Computed values

cubic GeS2 (Fd-3m, No. 227) / DFT-HSE06 / calculated least direct gap 1.40 eV
Rb2PbCd2Te4 (C2/m) / r2SCAN+rVV10 / energy above hull 0.0 meV/atom / cohesive energy 2.75 eV/atom / density 5.66 g/cm³ / formation energy with spin-orbit coupling -0.784 eV/atom
triclinic AuBr3 (P-1, No. 2), external pressure of 1.5 GPa / rVV10 / calculated band gap 0.45 eV
orthorhombic MoO3 (Pna21, No. 33), Ta-on-Mo substitution (TaMo), at the defect's most favorable μ limit / r2SCAN with HSE06 band edges / formation energy with Fermi level at valence band top (charge 0) 2.31 eV / formation energy with Fermi level at valence band top (charge -1) 3.21 eV
monoclinic UB2O6 (C2/c, No. 15) / r2SCAN+rVV10 / rms displacement at 298 K (U, a) 0.065 Å / rms displacement at 298 K (U, b) 0.064 Å / rms displacement at 298 K (U, c) 0.092 Å / rms displacement at 298 K (B, a) 0.066 Å / rms displacement at 298 K (B, b) 0.067 Å / rms displacement at 298 K (B, c) 0.122 Å
trigonal RbCsCd2As2 (P-3m1, No. 164) / DFT-PBEsol / lowest optical phonon at the zone centre (negative if imaginary) 36.76 cm⁻¹
tetragonal TiIr4 (I4/m, No. 87) / PBEsol+DMFT / calculated band gap 0.00 eV
rhombohedral Pt2CuGe4 (R-3m, No. 166) / DFT-r2SCAN / interband ε2 (3 eV) 14 / interband ε2 (5 eV) 7.1
Pd5Si2 (C2/c) / DFT-r2SCAN / resistivity rise at 300 K 0.35 % per K / resistivity at 77 K 5.6 μΩ cm / resistivity of 8nm wire along best of three axes at 300 K 51 μΩ cm / current weighted mean free path at 300 K 7.4 nm / Drude lifetime at 300 K 11 fs / electronic thermal conductivity by Wiedemann Franz at 300 K 26 W/(m K)
cubic HfCrFeAl(110) slab (F-43m, No. 216), 6.5 Å thick film / DFT (LDA) / work function 4.24 eV
HfMnPd14 (P4/mmm), neutral Pd vacancy (site 2 of 5), 32-atom cell / DFT-PBEsol / density of states within about 0.4 eV of the Fermi level 1.077 states/eV per atom / spin polarisation near the Fermi level -0.07 % / net spin moment of the cell 9.573 μB / largest spin moment on one atom 3.897 μB
cubic NbNiSn (F-43m, No. 216), external pressure of 3 GPa / DFT-HSE06 / lowest optical phonon at the zone centre (negative if imaginary) 204.8 cm⁻¹
rhombohedral ZnMnF6 (R-3, No. 148) / r2SCAN+U / mean Bader basin volume (Zn) 8.3 Å³ / mean Bader basin volume (Mn) 6.2 Å³ / mean Bader basin volume (F) 13.2 Å³
tetragonal Li2YbTa2O7 (I4/mmm, No. 139) / DFT-r2SCAN / energy above hull 39 meV/atom / cohesive energy 6.42 eV/atom / density 7.83 g/cm³ / formation energy with spin-orbit coupling -3.001 eV/atom
Heusler Ru2TiSn (Fm-3m) / r2SCAN+D4 / calculated least direct gap 0.23 eV
FeSc2TiO6 (P1) / r2SCAN+U / electron mass (at 5° from a) 4.6 m_e / electron mass (at 27° from [011]) 9.0 m_e / electron mass (at 15° from [11−1]) 20 m_e
hexagonal RbMg(CO3)F (P-62m, No. 189) / DFT-r2SCAN / strongest infrared line 1473 cm-1 / strongest infrared line's intensity 2215 km/mol / total infrared intensity 3797 km/mol / highest polar longitudinal frequency 1582 cm-1
monoclinic Ba2AlS4 (P21/m, No. 11) / r2SCAN+rVV10 / energy of formation -1.88 eV/atom
monoclinic C15H12FN3O (P21, No. 4) / r2SCAN+rVV10 / calculated least direct gap 2.90 eV
rhombohedral ScCr2HfS6 (R3, No. 146) / DFT-r2SCAN / site moments (Sc) 0.05 μB / site moments (Hf) 0.05 μB
cubic VWMo2 (Fm-3m, No. 225) / DFT-r2SCAN / electron phonon coupling lambda 0.23 / three lowest branches share of lambda 26 % / superconducting temperature 0.00 K / superconducting temperature anisotropic 0.00 K / Sommerfeld coefficient with phonon enhancement 5.2 mJ/(K² mol of formula units) / states of both spins at Fermi level 0.45 per eV per atom
Sr3Ca2Al5Sn (P-6m2) / DFT-r2SCAN / permittivity at 633 nm (ε1) 2.0 / permittivity at 633 nm (ε2) 24
orthorhombic HgZn2S2Te (Imm2, No. 44) / DFT-PBEsol / bulk modulus 62 GPa
monoclinic K2CuPu3O12 (C2/m, No. 12) / DFT-r2SCAN / electron density of states mass 4.1 m_e / effective density of conduction states at 300 K 2.1e+20 per cm³ / distance to the next conduction band of its spin 0.08 eV / hole mass 2.0 m_e / hole density of states mass 2.5 m_e / effective density of valence states at 300 K 1e+20 per cm³
Na3YbAt6 (C2) / r2SCAN+rVV10 / sizes of spin moments (with spin-orbit coupling, Yb) 0.38 μB
tetragonal ZnMn2O4 (I41/amd, No. 141) / r2SCAN+U / calculated band gap 1.48 eV; vs experimental value: band gap 1.7 eV (spinel, p-type)
TiSnNbO6 (P-31c) / r2SCAN+U / wavelength (dip in reflectance) 520 nm / reflectance (dip in reflectance) 9 %
rhombohedral Cs4NpPu3Se8 (R-3m, No. 166) / r2SCAN+rVV10 / nearest neighbours (Np–Se) 2.95 Å / nearest neighbours (Pu–Se) 2.95 Å / nearest neighbours (Cs–Se) 3.59 Å
cubic CaDyReH6 (F-43m, No. 216) / DFT-r2SCAN / electrons per atom (filled shells, Dy 5d) 1.8 / band centre from the valence band top (filled shells, Dy 5d) -2.66 eV / electrons per atom (filled shells, Re 5d) 6.6 / band centre from the valence band top (filled shells, Re 5d) -1.10 eV / electrons per atom (filled shells, H 1s) 1.2 / band centre from the valence band top (filled shells, H 1s) -3.87 eV
triclinic AgCu2SiF8 (P-1, No. 2) / DFT-r2SCAN / shear modulus 17.6 GPa / Young's modulus 46.7 GPa / Poisson ratio 0.33 / density 4.68 g/cm³ / hydrostatic bulk modulus 43.7 GPa / universal anisotropy index 2.7
tetragonal NiPt2Cd (P4/mmm, No. 123), double counting: fixed, kelvin: 600 / PBEsol+DMFT at 600 K with a fixed double counting / magnetic ions' share of the states at the poorer edge of the gap by DMFT, taken as 0 if there is no gap or a wide band sets it 0.00 %
cubic Li3YN2 (Ia-3, No. 206) / DFT-r2SCAN / density 3.21 g/cm³ / energy above competing phases 10 meV/atom / cohesive energy 4.01 eV/atom